DFT (PBEsol) run on GaBAs2 (P-4m2, no. 115), uniaxially strained by -2.4% along [110] finished: average lateral strain = 0.774 %
DFT (PBEsol) run on breithauptite (NiSb) (P63/mmc, no. 194), uniaxially strained by +1.5% along [0001] finished: average lateral strain = -0.444 %
DFT (PBEsol) run on ZnO, uniaxially strained by +0.75% along [0001] finished: average lateral strain = -0.256 %
DFT (PBE) run on Sc5In2N7 (I4/mmm), -0.75% uniaxial strain along [001] finished: average lateral strain = 0.196 %